{"compound": "niobium oxide dibromide", "space_group": "C2, No. 5", "method": "r²SCAN+rVV10", "exfoliation energy [meV/Å²]": 14.9, "exfoliation energy E_exf [meV/atom]": 51, "single-layer ionization energy (IE) [eV]": 5.97, "electron affinity of an isolated layer [eV]": 4.85}
{"compound": "Ca0.5Pb0.5Hf0.5Ti0.5O3/SrSnO3 heterojunction on KTaO3(001)", "method": "a dielectric-dependent hybrid + SOC", "ΔE_v (Ca0.5Pb0.5Hf0.5Ti0.5O3 relative to SrSnO3) [eV]": 1.933, "calculated energy gap of Ca0.5Pb0.5Hf0.5Ti0.5O3 [eV]": 3.194, "calculated energy gap of SrSnO3 [eV]": 4.530}
{"compound": "BaCoRhGe2", "space_group": "I-4m2, No. 119", "method": "r²SCAN", "Ba 5p orbital occupancy per atom": 6.0, "occupied Ba 5p band centre relative to E_F [eV]": -13.76, "Co 3d orbital occupancy per atom": 8.0, "occupied Co 3d band centre relative to E_F [eV]": -1.62, "Rh 4d orbital occupancy per atom": 8.4, "occupied Rh 4d band centre relative to E_F [eV]": -3.11}
{"compound": "K3Li2F7", "space_group": "P2/m, No. 10", "method": "r²SCAN", "transport spin polarisation [%]": -100}
{"compound": "Ga2AlN2P", "space_group": "P63mc", "system": "Hg substituting for Ga (3-fold site), 6.25% Hg", "method": "LDA", "electronic DOS in a window of about ±0.4 eV centered on the Fermi energy [states/eV per atom]": 0.059}
{"compound": "Ba2GaRuO6", "space_group": "Fm-3m, No. 225", "method": "r²SCAN", "CBM effective mass [m_e]": 1.60}
{"compound": "Fr2AsCl5", "space_group": "I4mm, No. 107", "method": "r²SCAN+rVV10", "nearest-neighbour As–Cl distance [Å]": 2.21, "nearest-neighbour Fr–Cl distance [Å]": 3.61}
{"compound": "lithium selenogallate", "space_group": "Pna21, No. 33", "method": "r²SCAN", "single-crystal elastic constant C44 [GPa]": 19.9, "single-crystal elastic constant C55 [GPa]": 15.4, "single-crystal elastic constant C66 [GPa]": 21.8}
{"compound": "Ag2ZnSiSe3S", "space_group": "Pmn21", "method": "HSE06", "calculated energy band gap [eV]": 2.00}
{"compound": "KPbCr2F9", "space_group": "Pnma, No. 62", "method": "HSE06", "calculated energy band gap [eV]": 5.46}
{"compound": "GeF2(100)/trigonal SiO2(10-10)", "method": "r²SCAN+rVV10 with HSE06 band edges", "ΔE_v (GeF2 relative to SiO2) [eV]": 2.43, "ΔE_c (GeF2 relative to SiO2) [eV]": -0.295}
{"compound": "TaPtS5", "space_group": "Cmcm, No. 63", "system": "p-type conduction", "method": "r²SCAN + SOC", "remark": "The undoped crystal's own electrons and holes change the coefficient by 10 μV/K or more up to 10²⁰ per cm³ at 300 K, up to 10²¹ at 600 K and up to 10²¹ at 900 K, and the second set's often at heavier doping and lower temperature too. Those values hang on the overlap, and on giving electrons and holes the same relaxation time. r2SCAN can close a real gap. HSE06 gives these bands no gap", "maximum PF/τ at 600 K [×10¹⁰ W/(m K² s)]": 1.5, "maximum PF/τ at 900 K [×10¹⁰ W/(m K² s)]": 1.2}
{"compound": "SrRuSi2", "space_group": "P21/m, No. 11", "method": "r²SCAN", "(ρλ)_max (worst transport axis) [×10⁻¹⁶ Ω m²]": 33.9}
{"compound": "AuGa2", "space_group": "Fm-3m, No. 225", "system": "(1 1 1) slab", "method": "r²SCAN", "workfunction [eV]": 4.37}
{"compound": "W4AlC2As", "space_group": "P-6m2", "method": "PBEsol", "electronic DOS in a window of about ±0.2 eV centered on the Fermi energy [states/eV per atom]": 0.596}
{"compound": "niobium pentabromide", "space_group": "P-1, No. 2", "method": "AM05", "remark": "it relaxed far from the starting structure", "formation energy per atom [eV per atom]": -0.87, "lab value": "NbBr5 (phase not stated): formation enthalpy -133.9 kcal/mol, or -0.9677 eV/atom"}